Computed values

Task: estimate the PBEsol result for Ge6Si5C5 (space group Cm) (at 6 GPa).
Answer: longest center-to-vertex distance in the Si coordination polyhedron 1.926 Å and volume strain εV -5.007 %